triclinic Au3(NO2)4(NO3)16As [P-1]; HSE06+D3; computed bandgap energy: 3.38 eV
Pd4InSn [Pmc21]; r²SCAN; computed bandgap energy: 0.00 eV